Computed values

SrCaBiSbO6 [P222] was studied in DFT-r2SCAN, where its electron mass (along a) equals 0.50 m_e, its electron mass (along b) equals 0.51 m_e and its electron mass (along c) equals 0.63 m_e.
C12H24Cl2N4NiO18Sr2 [P-1] was studied in r2SCAN+U+rVV10, where its electron mass (at 6° from a) equals 13 m_e.
BaTiO3 (barium titanate) [C2/c] was studied in DFT-r2SCAN, where its electron mass (at 2° from c) equals 3.2 m_e and its electron mass (along b) equals 39 m_e. In the lab, BaTiO3 (phase not stated) shows an electron mass of 10 m_e (smallest effective mass, slightly oxygen-deficient).
Within DFT-r2SCAN, CsRbGa2As2O7 [Imm2] is found to have an electron mass (along a) of 0.74 m_e, an electron mass (along b) of 1.1 m_e and an electron mass (along c) of 4.0 m_e.
Within r2SCAN+rVV10, C14H14Cl2N2OZn [P-1] is found to have an electron mass (at 12° from a) of 7.9 m_e, an electron mass (at 20° from [01−1]) of 10 m_e and an electron mass (at 10° from [011]) of 44 m_e.
CsScH2As2O8 [P-1] was studied in DFT-r2SCAN, where its electron mass (at 14° from [1−1−1]) equals 0.54 m_e, its electron mass (at 14° from [1−11]) equals 0.58 m_e and its electron mass (at 15° from [110]) equals 0.63 m_e.
the sodium lithium yttrium selenide Na2LiY3Se6 [C2/m] was studied in r2SCAN+rVV10, where its electron mass (along a) equals 0.45 m_e, its electron mass (along b) equals 0.45 m_e and its electron mass (normal to the ab plane) equals 0.64 m_e.
the sodium barium uranium sulfide Na2BaU2S7 [I4/mmm] was studied in r2SCAN+rVV10, where its electron mass (in the ab plane) equals 5.2 m_e.
Cs2MnSiO4 [Cmc21] was studied in r2SCAN+U, where its electron mass (along b) equals 0.37 m_e, its electron mass (along c) equals 0.48 m_e and its electron mass (along a) equals 0.48 m_e.
Within DFT-r2SCAN, the calcium copper fluoride CaCuF4 [Cmc21] is found to have an electron mass (along a) of 7.8 m_e and an electron mass (along c) of 34 m_e.
CuSO4·H2O [P-1] was studied in r2SCAN+rVV10, where its electron mass (at 5° from a) equals 24 m_e.
Ca2N2At [C2/c] was studied in DFT-r2SCAN, where its electron mass (along b) equals 0.62 m_e, its electron mass (at 18° from c) equals 2.5 m_e and its electron mass (at 18° from the normal to the bc plane) equals 14 m_e.
C20H15NO [P-1] was studied in r2SCAN+rVV10, where its electron mass (at 9° from the normal to the bc plane) equals 3.4 m_e, its electron mass (at 7° from b) equals 10 m_e and its electron mass (at 5° from the normal to the ab plane) equals 21 m_e.
Within r2SCAN+rVV10, ICl (iodine monochloride) [P21/c] is found to have an electron mass (at 8° from c) of 1.1 m_e, an electron mass (at 8° from the normal to the bc plane) of 2.5 m_e and an electron mass (along b) of 5.0 m_e.
Within DFT-r2SCAN, CuGa2O(SeO3)3 [Pmna] is found to have an electron mass (along a) of 5.8 m_e.
the strontium cadmium fluoride SrCdF4 [I41/a] was studied in DFT-r2SCAN, where its electron mass (in the ab plane) equals 0.54 m_e and its electron mass (along c) equals 0.52 m_e.